At the HSE06 level, C32H30Si2 (space group P-1) shows a theoretical band gap of 0.91 eV.